First-principles data

With r²SCAN, we obtain for orthorhombic Hg1 Pb1 Se2 in Pmc2₁ a unit cell volume of 267.8 Å³, a number of atoms in the cell of 8 and a volume per atom of 33.48 Å³.
Calculations on orthorhombic C₇H₆Cl₂OS in P2₁2₁2₁ with r²SCAN+rVV10 yield a unit cell volume (Z = 4) of 833.7 Å³ and a volume per atom of 12.26 Å³.
Calculations on trigonal Al4 S1 Se1 Te2 in P3m1 with PBE+D3(BJ) yield a unit cell volume of 211.9 Å³ and a number of formula units Z of 1.
Calculations on Ag15GaRhSn7Se8S16 in P1 with r²SCAN+rVV10 yield a unit cell volume of 1184 Å³, a number of atoms in the cell of 48 and a volume per atom of 24.66 Å³.
Calculations on orthorhombic Al1 As2 Ca1 Na1 in Pmmm with PBE+D4 yield a unit cell volume (Z = 1) of 140.5 Å³.
With PET-OMat-S (machine-learned potential), we obtain for orthorhombic O4 Ti1 V1 in Pmc2₁ a unit cell volume (Z = 2) of 201.6 Å³.
Calculations on trigonal Cd1 S2 Se2 Zn3 in P3m1 with PET-OMAD-S (machine-learned potential) yield a unit cell volume of 177.0 Å³ and a number of formula units Z of 1.
Calculations on orthorhombic Mo1 Ta1 in Cmmm with r²SCAN+D3(BJ)+SOC yield a unit cell volume (Z = 2) of 65.82 Å³.
Calculations on trigonal Al3 As3 In1 P1 in P3m1 with r²SCAN yield a unit cell volume of 188.5 Å³ and a number of formula units Z of 1.
Calculations on orthorhombic Ba1 H5 Rh1 Sr1 in Imm2 with GGA-PBEsol yield a unit cell volume (16 atoms) of 233.2 Å³ and a volume per atom of 14.58 Å³.
Calculations on hexagonal Pt2 Si3 in P6₃/mmc with MACE-MPA-0 (machine-learned potential) yield a unit cell volume (Z = 2) of 160.4 Å³.
Calculations on rhombohedral As2 Ga2 In3 Sb3 in R3m with r²SCAN+SOC yield a unit cell volume (hexagonal axes) of 899.2 Å³ and a number of formula units Z of 3.